- Sr₂Al₂Si₂P₃N₃ [P1, triclinic]: vdW-DF2 volume of the unit cell (Z = 1) 219.4 Å³, volume per atom 18.28 Å³
- NaLiSn₂Sb₂ [P-3m1, trigonal]: r2SCAN volume of the unit cell 180.7 Å³, number of formula units Z 1, volume per atom 30.11 Å³
- Ta₂NbTe₆ [Cm, monoclinic]: r2SCAN+D4 volume of the unit cell (Z = 2) 485.8 Å³, volume per atom 26.99 Å³
- RbTlO₂ [R-3m, rhombohedral]: r2SCAN volume of the unit cell (hexagonal axes) 201.8 Å³, number of atoms in the cell 12
- SrC2 [C2/m]: r2SCAN+rVV10 volume of the unit cell (Z = 4) 229.0 Å³
- Ag₂PbBr₄ [C2/m, monoclinic]: PBEsol volume of the unit cell 434.6 Å³, number of formula units Z 2, volume per atom 31.04 Å³
- Mo2PtCu [Pmm2]: EAM (force field) volume of the unit cell (Z = 1) 60.51 Å³
- Ag₃Sb [Pmm2, orthorhombic]: PBEsol volume of the unit cell (Z = 1) 75.46 Å³, volume per atom 18.87 Å³
- sodium thallide (NaTl) [Cmmm, orthorhombic]: PBE volume of the unit cell 115.2 Å³, number of atoms in the cell 4, volume per atom 28.81 Å³
- HfTi₇Si₈ [Pm, monoclinic]: PBEsol volume of the unit cell 237.8 Å³, number of atoms in the cell 16
- Rb₃Gd(PO₄)₂ [P-3m1, trigonal]: r2SCAN volume of the unit cell 231.4 Å³, number of atoms in the cell 14
- α-trimanganese tetraoxide: BEEF-vdW volume of the unit cell 326.2 Å³, number of atoms in the cell 28
- ZrNb₂CN₂ [Immm, orthorhombic]: MACE-MPA-0 (machine-learned potential) volume of the unit cell 138.3 Å³, number of atoms in the cell 12
- Hg₅SeTe₄ [I-4, tetragonal]: PET-OMAD-S (machine-learned potential) volume of the unit cell 668.3 Å³, number of formula units Z 2, volume per atom 33.41 Å³
- Mg₂ZnSi₃N₆ [Cm, monoclinic]: PBE+D3(BJ) volume of the unit cell (24 atoms) 255.8 Å³
- HfNb₂S₆ [P-31m, trigonal]: LDA volume of the unit cell 166.8 Å³, number of atoms in the cell 9
- RbLiCl₂ [Cmcm, orthorhombic]: PBEsol volume of the unit cell (16 atoms) 417.6 Å³
- Ir4Ge5 [P-4c2]: r2SCAN+rVV10 volume of the unit cell 579.6 Å³, number of atoms in the cell 36, volume per atom 16.10 Å³
- Co2Mo5N8 [P2/m]: r2SCAN volume of the unit cell 152.4 Å³, number of formula units Z 1
- Hf₂CoZnGe₂ [P3m1, trigonal]: LDA volume of the unit cell (Z = 1) 91.41 Å³, volume per atom 15.23 Å³
- AgGa₂Ge₅ [Fmmm, orthorhombic]: PBEsol volume of the unit cell 579.6 Å³, number of formula units Z 4
- InAgCu₂Sn₈ [I4/mmm, tetragonal]: r2SCAN volume of the unit cell 602.0 Å³, number of atoms in the cell 24, volume per atom 25.08 Å³
- PtNiSi [F-43m, cubic]: PBE volume of the unit cell (12 atoms) 176.8 Å³
- Sr2CoCrO5 [Pmc21]: r2SCAN+U volume of the unit cell (18 atoms) 232.6 Å³, volume per atom 12.92 Å³